| Crystal | Space group | Method | Shortest Bi–O distance [Å] | Shortest Ba–O distance [Å] |
|---|---|---|---|---|
| BaBiO3 | Pm-3m | r2SCAN meta-GGA | 2.18 | 3.09 |